At the HSE level, NbAsO5 (P4/n) shows a cell volume (Z = 2) of 180.2 Å³ and a volume per atom of 12.87 Å³. According to r²SCAN, Ag3Mg (P63/mmc) has a cell volume of 139.8 Å³, a number of atoms in the cell of 8 and a volume per atom of 17.47 Å³. At the GGA-PBE level, V2RuFe3P12 (P2/m) shows a cell volume (Z = 1) of 248.8 Å³ and a volume per atom of 13.82 Å³. At the r²SCAN+D4 level, LiCsTeO4 (F-43m) shows a cell volume (Z = 4) of 610.7 Å³. According to DFT-LDA, B4N3P (P-6m2) has a cell volume of 79.83 Å³ and a number of formula units Z of 1. At the rev-vdW-DF2 level, BiSnSbTe4 (R3m) shows a cell volume (hexagonal axes) of 700.9 Å³ and a number of formula units Z of 3. According to r²SCAN, Cs2Ru(NO)Cl5·2H2O (P21/c) has a cell volume (64 atoms) of 1322 Å³. At the MACE-MPA-0 (machine-learned potential) level, TiZr2WSi4 (Pmm2) shows a cell volume of 131.9 Å³ and a number of formula units Z of 1. According to GGA-PBE, CsI (Cmcm) has a cell volume (Z = 4) of 442.0 Å³. At the r²SCAN level, Ni3PdO4 (Fmmm) shows a cell volume (32 atoms) of 332.6 Å³. According to AM05, NiRhSi2 (P4mm) has a cell volume (Z = 1) of 48.87 Å³ and a volume per atom of 12.22 Å³. At the PET-OMat-S (machine-learned potential) level, Sn2ZrFe2 (I4/mmm) shows a cell volume of 189.3 Å³ and a number of atoms in the cell of 10.